r²SCAN+rVV10 shifted to the HSE06 gap run on RbInAs in C2/m finished: refractive index in the long-wavelength limit = 2.97, high-frequency dielectric constant = 8.80, index of refraction at 589 nm = 3.48, birefringence Δn at long wavelengths = 0.446, refractive-index anisotropy at 589 nm = 0.672, direct absorption onset at α = 1 μm⁻¹ = 1.23 eV
r²SCAN+rVV10 shifted to the HSE06 gap run on NH4TlCl4 in I41/a finished: refractive index in the long-wavelength limit = 1.78, high-frequency dielectric constant = 3.16, index of refraction at 589 nm = 1.83, birefringence Δn at long wavelengths = 0.018, refractive-index anisotropy at 589 nm = 0.020, Abbe number = 20
r²SCAN+rVV10 shifted to the HSE06 gap run on Zr2Sb2S7 in #44 finished: refractive index in the long-wavelength limit = 2.93, high-frequency dielectric constant = 8.59, index of refraction at 589 nm = 3.45, birefringence Δn at long wavelengths = 0.529, refractive-index anisotropy at 589 nm = 0.934, direct absorption onset at α = 1 μm⁻¹ = 1.69 eV
r²SCAN+U shifted to the HSE06 gap run on NaZnCrO4 in I-4 finished: refractive index in the long-wavelength limit = 1.82, high-frequency dielectric constant = 3.32, index of refraction at 589 nm = 1.89, birefringence Δn at long wavelengths = 0.028, refractive-index anisotropy at 589 nm = 0.049, direct absorption onset at α = 1 μm⁻¹ = 2.61 eV
r²SCAN shifted to the HSE06 gap run on TiBi2O5 in #62 finished: refractive index in the long-wavelength limit = 2.27, high-frequency dielectric constant = 5.15, index of refraction at 589 nm = 2.36, birefringence Δn at long wavelengths = 0.057, refractive-index anisotropy at 589 nm = 0.068, Abbe number = 20
r²SCAN+rVV10 shifted to the HSE06 gap run on C2H9ClFeN3O3S in #2 finished: refractive index in the long-wavelength limit = 2.06, high-frequency dielectric constant = 4.23, index of refraction at 589 nm = 2.26, birefringence Δn at long wavelengths = 0.490, refractive-index anisotropy at 589 nm = 0.721, direct absorption onset at α = 1 μm⁻¹ = 2.58 eV
r²SCAN+U shifted to the HSE06 gap run on Mo2ScBa3O9 in #8 finished: refractive index in the long-wavelength limit = 2.51, high-frequency dielectric constant = 6.32, index of refraction at 589 nm = 1.45, birefringence Δn at long wavelengths = 0.096, refractive-index anisotropy at 589 nm = 0.755, direct absorption onset at α = 1 μm⁻¹ = 1.71 eV
r²SCAN+rVV10 shifted to the HSE06 gap run on Ca3Te2Se in #164 finished: refractive index in the long-wavelength limit = 2.38, high-frequency dielectric constant = 5.64, index of refraction at 589 nm = 2.53, birefringence Δn at long wavelengths = 0.003, refractive-index anisotropy at 589 nm = 0.001, direct absorption onset at α = 1 μm⁻¹ = 3.35 eV